{"formula": "scheelite-type neodymium arsenate (NdAsO4)", "xc": "r²SCAN", "C_V,m at 50 K [J/(mol K)]": 16.8, "C_V,m at 100 K [J/(mol K)]": 47.4, "C_V,m at 200 K [J/(mol K)]": 88.2, "C_V,m at 298 K [J/(mol K)]": 110.4, "C_V,m at 600 K [J/(mol K)]": 136.2, "C_V,m at 1000 K [J/(mol K)]": 144.6}